vdW-DF-cx gives BaGeMg (F4̄3m, no. 216) a unit cell volume (12 atoms) of 387.2 Å³ and a volume per atom of 32.26 Å³.

GGA-PBE gives AuPt (P4/mmm, no. 123) a unit cell volume of 33.33 Å³ and a number of formula units Z of 1.

r²SCAN gives Cd₈Cu₃Ir (Pm3̄m, no. 221) a unit cell volume of 244.3 Å³ and a number of atoms in the cell of 12.

r2SCAN+U predicts that Br₆CeK₂Tl (P2₁/c, no. 14) has a unit cell volume of 755.4 Å³ and a number of atoms in the cell of 20.

r2SCAN+D3(BJ) gives HfO₈Zn₆ (Fm3̄m, no. 225) a unit cell volume (Z = 4) of 633.8 Å³ and a volume per atom of 10.56 Å³.

PET-OMat-S (machine-learned potential) predicts that Al₆Ni₃Pt₂Ti (Amm2, no. 38) has a unit cell volume (24 atoms) of 328.9 Å³.

GGA-PBEsol predicts that Ba3SrTi2O8 (Amm2) has a unit cell volume of 408.5 Å³ and a number of atoms in the cell of 28.

PBE+D3(BJ) predicts that Mo2SSe3 (P3m1) has a unit cell volume of 114.2 Å³ and a number of atoms in the cell of 6.

PET-OMAD-S (machine-learned potential) gives AuCa₂N (Cmcm, no. 63) a unit cell volume (16 atoms) of 305.5 Å³.

GGA-PBEsol gives Hg₂SeTe₂Zn (P3m1, no. 156) a unit cell volume (6 atoms) of 182.8 Å³ and a volume per atom of 30.47 Å³.

vdW-DF-C09 gives AlAs₂Ga₃P₂ (Cm, no. 8) a unit cell volume of 352.1 Å³ and a number of formula units Z of 2.

revPBE+D3(BJ) gives Al₃As₃B₂P₂ (Imm2, no. 44) a unit cell volume of 349.6 Å³ and a number of formula units Z of 2.

MACE-MPA-0 (machine-learned potential) predicts that Pb3SSe2 (C2/m) has a unit cell volume (12 atoms) of 350.8 Å³ and a volume per atom of 29.23 Å³.

r²SCAN predicts that Bi16Ti15SiO56 (P-1) has a unit cell volume (Z = 1) of 1116 Å³.

r2SCAN+SOC gives N₆Nb₂Ta₃Ti (R32, no. 155) a unit cell volume (hexagonal axes, 36 atoms) of 375.5 Å³.

MACE-MPA-0 (machine-learned potential) gives AuMn₃Pd₂ (Cmmm, no. 65) (remark: doubtful: it relaxed to a cell whose proportions differ from the given one's by over 8%) a unit cell volume of 187.8 Å³ and a number of atoms in the cell of 12.

r²SCAN gives LaNiSi₂ (Cmcm, no. 63) a unit cell volume (16 atoms) of 288.5 Å³.

r2SCAN+D3(BJ) predicts that AsClTe (P6₃mc, no. 186) has a unit cell volume (Z = 2) of 160.4 Å³.

PET-MAD-S 1.6 (machine-learned potential) predicts that Pb₃STe₂ (I4/mmm, no. 139) has a unit cell volume (12 atoms) of 388.9 Å³ and a volume per atom of 32.41 Å³.

GGA-PBEsol predicts that I₂KLiO₈ (R3̄m, no. 166) has a unit cell volume (hexagonal axes) of 575.1 Å³, a number of formula units Z of 3 and a volume per atom of 15.98 Å³.

GGA-PBE gives AlIn₂O₆Sc (R3, no. 146) a unit cell volume (hexagonal axes) of 349.5 Å³ and a number of atoms in the cell of 30.

r²SCAN gives CdMg₂O₂STeZn (Pm, no. 6) a unit cell volume of 151.2 Å³ and a number of formula units Z of 1.

WC predicts that Al₄HfNb (F4̄3m, no. 216) has a unit cell volume of 391.5 Å³, a number of formula units Z of 4 and a volume per atom of 16.31 Å³.

HISS predicts that CdNb₈ (I4/mmm, no. 139) has a unit cell volume of 327.0 Å³ and a number of atoms in the cell of 18.

SCAN gives HgSSeZn (P6₃mc, no. 186) a unit cell volume of 192.3 Å³ and a number of formula units Z of 2.

revTPSS predicts that CrFe₂Ge₂Mn₂V (R3m, no. 160) has a unit cell volume (hexagonal axes) of 269.8 Å³ and a number of atoms in the cell of 24.

r²SCAN predicts that NdIrGe (Pnma) has a unit cell volume (12 atoms) of 240.6 Å³.

PET-OMat-S (machine-learned potential) predicts that Ru₂Si₄Zr₃ (C2/m, no. 12) has a unit cell volume of 298.0 Å³ and a number of formula units Z of 2.

r2SCAN+rVV10 gives Cs₃FeS₅ (C2/m, no. 12) a unit cell volume of 1165 Å³ and a number of formula units Z of 4.

GGA-PBEsol gives HfTa₂ (P6̄m2, no. 187) a unit cell volume of 56.50 Å³ and a number of atoms in the cell of 3.

GGA-PBE gives B₂Os₅Ta₂Ti (P4/mbm, no. 127) a unit cell volume (20 atoms) of 267.8 Å³.

LDA predicts that tin (Imma, no. 74) has a unit cell volume of 104.0 Å³ and a number of atoms in the cell of 4.